Calculated properties

Crystal & Space group & Method & Result \\
\hline
CsNa$_2$S$_2$SbSe$_2$ & Fmm2 & DFT (PBEsol) & unit cell volume (Z = 4) 967.8 Å³ \\
Mg$_2$N$_8$Si$_5$ & Cc & DFT (r2SCAN) & unit cell volume (Z = 4) 673.2 Å³ \\
AuBa$_2$Se & Cmcm & r²SCAN+rVV10 & unit cell volume (16 atoms) 557.4 Å³ \\
CoPt5Ni6 & Immm & DFT (r2SCAN) & unit cell volume 306.3 Å³; number of atoms in the cell 24 \\
H$_{11}$Mg$_2$Sc$_6$ & P3m1 & DFT (r2SCAN) & unit cell volume 209.4 Å³; number of formula units Z 1 \\
AgCu$_2$Zn & Cmcm & DFT (r2SCAN) & unit cell volume 214.7 Å³; number of formula units Z 4; volume per atom 13.42 Å³ \\
CaIrLaZn & C2 & DFT (PBEsol) & unit cell volume (8 atoms) 189.7 Å³ \\
HgMg$_3$S$_4$ & Cm & DFT (PBE) & unit cell volume 383.5 Å³; number of formula units Z 2 \\
AlAs$_2$AuLi$_2$ & Ibam & r²SCAN+rVV10 & unit cell volume 429.1 Å³; number of formula units Z 4; volume per atom 17.88 Å³ \\
barium zinc oxysulfide (BaZnOS) & Cmcm & r²SCAN+D3(BJ) & unit cell volume 307.2 Å³; number of formula units Z 4; volume per atom 19.20 Å³ \\
Al$_2$Ga$_2$InSb$_5$ & R3m & DFT (PBEsol) & unit cell volume (hexagonal axes) 902.1 Å³; number of formula units Z 3 \\
CsFe$_2$O$_3$ & C2/m & PBE+U & unit cell volume 453.6 Å³; number of atoms in the cell 24 \\
AlIrLa & P4/nmm & DFT (PBE) & unit cell volume 138.9 Å³; number of atoms in the cell 6 \\
KYSiS4 & P21 & DFT (r2SCAN) & unit cell volume 347.6 Å³; number of formula units Z 2 \\
GdNi & Cmcm & BLYP & unit cell volume 172.6 Å³; number of formula units Z 4 \\
CoMnMo$_2$V$_2$ & C2/m & DFT (PBEsol) & unit cell volume (12 atoms) 152.9 Å³ \\